Calculated properties

| Formula | Theory | Remark | Glass-limit thermal conductivity at 300 K from Cahill's formula [W m⁻¹ K⁻¹] | Cahill–Pohl κ$_{min}$(T → ∞) [W m⁻¹ K⁻¹] | P-wave velocity V$_{P}$ [km s⁻¹] | Transverse sound speed c$_{T}$ [km s⁻¹] |
|---|---|---|---|---|---|---|
| amorphous As13Te63Se24 | r2SCAN+rVV10 | a learned potential made the glass; its conductivities tend to be high | 0.23 | 0.24 | 2.14 | 1.16 |
| a-Zr$_{18}$Hf$_{8.7}$La$_{8}$O$_{65.3}$ | r2SCAN+rVV10 | a learned potential made the glass | 0.93 | 1.0 | 5.19 | 2.71 |
| a-AsSe (atomic ratio As:Se = 39:61) | r2SCAN+rVV10 | a learned potential made the glass; its conductivities tend to be high | 0.26 | 0.26 | 2.16 | 1.14 |
| a-SiCN:H (26 at.% Si, 45 at.% C, 7 at.% N and 22 at.% H, density 2.226 g/cm³) | r2SCAN+rVV10 | a learned potential made the glass | 1.6 | 2.3 | 8.97 | 5.24 |
| a-Si:H (65 at.% Si and 35 at.% H, density 2.146 g/cm³) | r2SCAN+rVV10 | a learned potential made the glass | 1.1 | 1.4 | 6.94 | 3.85 |
| amorphous Si66Mg20Ge14 oxide | r2SCAN+rVV10 | a learned potential made the glass; the cells have voids | 1.0 | 1.2 | 5.57 | 3.26 |
| a-AsTeSe (atomic ratio As:Te:Se = 5:27:68) | r2SCAN+rVV10 | a learned potential made the glass; its conductivities tend to be high | 0.23 | 0.23 | 2.06 | 1.08 |
| a-Al0.54Ba0.25Si0.16Sr0.05O1.187N0.162 | r2SCAN+rVV10 | a learned potential made the glass | 0.89 | 1.0 | 5.27 | 2.81 |
| a-GeAsSe (atomic ratio Ge:As:Se = 44:24:32) | r2SCAN+rVV10 | a learned potential made the glass; its conductivities tend to be high | 0.41 | 0.43 | 3.13 | 1.77 |
| amorphous 87.6ZrO2·12.4Ta2O5 | r2SCAN+rVV10 | a learned potential made the glass | 0.98 | 1.1 | 5.28 | 2.72 |
| amorphous Ge35Te34S31 | r2SCAN+rVV10 | a learned potential made the glass; its conductivities tend to be high | 0.30 | 0.31 | 2.53 | 1.42 |
| a-Si$_{30.5}$Y$_{3.4}$O$_{66.1}$ | r2SCAN+rVV10 | a learned potential made the glass; the cells have voids | 0.95 | 1.1 | 5.43 | 3.16 |